- Ta2Co3NiSi6 in R3m, at 12 GPa: r²SCAN relative change in volume ΔV/V0 -5.479 %
- CuPt-ordered Ga2PAs, at 1 GPa: r²SCAN relative change in volume ΔV/V0 -1.212 %